First-principles data

According to TASK, Zn₂AgBO₄ (space group Pmn2₁) has a calculated TASK band gap indirectness (E_dir − E_g) of 0.66 eV.